Computed values

r2SCAN predicts that monoclinic Cs2PdN12 (P2_1/c) has an electron m* at 15° relative to the a axis of 8.6 m_e, a m_e*[010] of 9.0 m_e and a m_e* at 15° from the ab-plane normal of 48 m_e.

r²SCAN+rVV10 predicts that monoclinic NpS2Br2 (C2/m) has an electron effective mass along a direction 6° from [101] of 14 m_e, a m_e*[010] of 18 m_e and an electron effective mass along a direction 7° from [10−1] of 26 m_e.

r²SCAN+rVV10 predicts that monoclinic Bi3SmS6 (P2_1/m) has a m_e*[010] of 0.58 m_e, a m_n* at 5° to the bc-plane normal of 0.77 m_e and a m_e* at 5° from c of 2.6 m_e.

r²SCAN+U predicts that orthorhombic MoTiLiO4 (Cmcm) has a m_e*[010] of 2.8 m_e, a conduction-band effective mass along a of 3.0 m_e and a m_e*[001] of 12 m_e.

r2SCAN gives monoclinic Mo2CuO7 (P2/c) a m_e*[001] of 2.5 m_e and a m_e*[010] of 3.1 m_e.

r2SCAN predicts that Cs2AlP3O10 (P21/c) has a m_e*[010] of 0.49 m_e, a m_n* at 8° to the bc-plane normal of 0.51 m_e and a m_e* at 8° from c of 0.56 m_e.

r²SCAN+rVV10 gives rhombohedral AcRbSeS (R3m) an effective mass of conduction electrons within the a–b plane of 0.57 m_e and a m_e*[001] of 1.2 m_e.

r2SCAN gives tetragonal Hg3CuRb4F12 (I4/mmm) an effective mass of conduction electrons within the a–b plane of 0.57 m_e and a m_e*[001] of 0.67 m_e.

r2SCAN gives triclinic TiK4O4 (P-1) a m_n* at 28° to the bc-plane normal of 0.57 m_e, an electron effective mass m_e* (23° off the b-axis) of 0.64 m_e and an electron effective mass along a direction 7° from [101] of 0.71 m_e.

r²SCAN+rVV10 predicts that monoclinic SrGeS3 (C2/m) has an effective mass of electrons normal to the (100) plane of 0.69 m_e, a m_e*[010] of 0.88 m_e and a m_e*[001] of 1.5 m_e.

r²SCAN+U+rVV10 predicts that monoclinic NH4Fe(HCO2)Cl2 (C2/c) has a m_e* at 14° from c of 6.8 m_e, a m_e*[010] of 9.2 m_e and a m_n* at 14° to the bc-plane normal of 23 m_e.

r²SCAN+U predicts that AmV(PO4)2 (C2/m) has a m_e* at 2° from c of 30 m_e and a m_n* at 2° to the bc-plane normal of 35 m_e.

r2SCAN predicts that tetragonal Ga2CuO4 (I4_1/amd) has an effective mass of conduction electrons within the a–b plane of 3.4 m_e and a m_e*[001] of 3.1 m_e.

r2SCAN predicts that monoclinic GaCuAgF6 (C2/c) has a m_e*[010] of 21 m_e and a conduction-band effective mass along a of 49 m_e.

r²SCAN+rVV10 predicts that NaBiSnS3 (P21/m) has a m_e*[010] of 0.24 m_e, a m_e* at 13° from the ab-plane normal of 0.33 m_e and an electron m* at 13° relative to the a axis of 2.1 m_e.

r2SCAN gives breyite (CaSiO3) (P-1) an electron effective mass m_e* (33° off the b-axis) of 0.48 m_e, a m_n* at 33° to the bc-plane normal of 0.52 m_e and a m_e* at 8° from the ab-plane normal of 0.55 m_e.

r2SCAN gives monoclinic VLiO2F2 (P2_1/m) a m_e*[010] of 0.71 m_e and an electron m* at 2° relative to the a axis of 12 m_e.

r²SCAN+rVV10 predicts that hexagonal MoAt3 (P6_3/mcm) has an effective mass of conduction electrons within the a–b plane of 1.8 m_e and a m_e*[001] of 0.56 m_e.

r²SCAN+rVV10 predicts that Ag2PuCl6 (P21/c) has an electron effective mass perpendicular to the ab plane of 12 m_e, a m_e*[010] of 24 m_e and a conduction-band effective mass along a of 48 m_e.

r2SCAN predicts that tetragonal BeAg3F5 (I4/mcm) has an effective mass of conduction electrons within the a–b plane of 0.46 m_e and a m_e*[001] of 0.49 m_e.

r2SCAN predicts that orthorhombic Al2O3 (Cmc2_1) has a m_e*[001] of 0.43 m_e, a m_e*[010] of 0.46 m_e and a conduction-band effective mass along a of 0.50 m_e.

r²SCAN+rVV10 predicts that ZnAl2Te4 (P-42m) has an effective mass of conduction electrons within the a–b plane of 0.60 m_e and a m_e*[001] of 0.31 m_e.

r2SCAN gives β-Zr2N2S an effective mass of conduction electrons within the a–b plane of 0.35 m_e and a m_e*[001] of 0.85 m_e.

r²SCAN+rVV10 gives triclinic C10H10N4O (P-1) an electron effective mass along a direction 19° from [110] of 14 m_e and an electron effective mass along a direction 13° from [1−10] of 26 m_e.